Calculated properties

| Formula | Space group | Functional | Result |
|---|---|---|---|
| PtWCl6 | R-3 | r2SCAN+rVV10 | density 5.27 g/cm³; energy above competing phases 112 meV/atom; cohesive energy 3.67 eV/atom |
| hexagonal TaGe2(10-11) grown on hexagonal Ru(10-11) | - | r2SCAN+rVV10 | work of separation 4.58 J/m²; shortest distance across 2.41 Å; contact potential -0.494 eV |